DFT results

rhombohedral KBrCl2 in R-3m, No. 166
functional: DFT-LDA
cell volume (hexagonal axes): 434.4 Å³
number of formula units Z: 3

rhombohedral Ba4OSe3 in R-3m, No. 166
functional: DFT-LDA
cell volume (hexagonal axes): 717.8 Å³
number of formula units Z: 3
volume per atom: 29.91 Å³

tetragonal Zr3AgZn2 in P4mm, No. 99
functional: DFT (PBEsol)
cell volume: 110.8 Å³
number of formula units Z: 1
volume per atom: 18.46 Å³

triclinic ThHf3O8 in P1, No. 1
functional: r2SCAN meta-GGA
cell volume (12 atoms): 151.2 Å³

orthorhombic RbSnCl3 in Pnma, No. 62
functional: r2SCAN+rVV10
cell volume: 579.6 Å³
number of formula units Z: 4
volume per atom: 28.98 Å³

CuAu-ordered Ga2PAs in P-4m2
functional: DFT (PBEsol)
cell volume: 85.35 Å³
number of atoms in the cell: 4

orthorhombic BiSbS3 in Pnma, No. 62
functional: HSE06+D3
cell volume (20 atoms): 465.8 Å³

trigonal Mg2In2S2Se3 in P-3m1, No. 164
functional: PET-OMat-S+D3(BJ) (machine-learned potential)
cell volume (9 atoms): 217.5 Å³

tetragonal WCu2Zn in P4/mmm, No. 123
functional: HSE12
cell volume: 53.09 Å³
number of atoms in the cell: 4

orthorhombic La3AgZn in Cmcm, No. 63
functional: r2SCAN meta-GGA
cell volume (20 atoms): 589.2 Å³
volume per atom: 29.46 Å³

hexagonal RuB in P6_3/mmc, No. 194
functional: r2SCAN meta-GGA
cell volume: 40.52 Å³
number of atoms in the cell: 4

monoclinic NaHgTe in C2/m, No. 12
functional: HSE06 hybrid DFT
remark: doubtful: it relaxed to a cell whose proportions differ from the given one's by over 8%
cell volume (Z = 4): 427.8 Å³
volume per atom: 35.65 Å³

TiCoSi in Pnma
functional: DFT (PBEsol)
cell volume (Z = 4): 151.6 Å³
volume per atom: 12.63 Å³

trigonal Au3Pd2Cu2Al2 in P3m1, No. 156
functional: SevenNet-0 (machine-learned potential)
cell volume: 137.8 Å³
number of formula units Z: 1

2H delafossite AgAlO2
functional: r2SCAN meta-GGA
cell volume: 88.08 Å³
number of atoms in the cell: 8
volume per atom: 11.01 Å³

BaTiFeAs2 in Cmme
functional: r2SCAN meta-GGA
cell volume: 451.2 Å³
number of atoms in the cell: 20

orthorhombic GaSbSTe2 in Imm2, No. 44
functional: DFT (PBEsol)
cell volume (20 atoms): 510.3 Å³

tetragonal Y3Pt2Zn in P4/mmm, No. 123
functional: HSE06 hybrid DFT
cell volume: 129.6 Å³
number of atoms in the cell: 6

Ga2SbBi in I-42d
functional: PET-OMAD-S (machine-learned potential)
cell volume (Z = 4): 480.3 Å³

tetragonal CoAu in P4/mmm, No. 123
functional: EAM (force field)
cell volume (2 atoms): 28.05 Å³

tetragonal Ba6ZrSnO2 in P4/mmm, No. 123
functional: PET-MAD-S 1.6 (machine-learned potential)
cell volume: 332.1 Å³
number of atoms in the cell: 10
volume per atom: 33.21 Å³

CdZn5S4Se2 in P3m1
functional: WC
cell volume: 252.0 Å³
number of atoms in the cell: 12

hexagonal SiC in P-6m2, No. 187
functional: r2SCAN+D3(BJ)
cell volume (2 atoms): 17.85 Å³
volume per atom: 8.923 Å³

monoclinic Pt2PdTeSe5 in Cm, No. 8
functional: HSE06 hybrid DFT
remark: doubtful: it relaxed to a cell whose proportions differ from the given one's by over 8%
cell volume (Z = 2): 393.4 Å³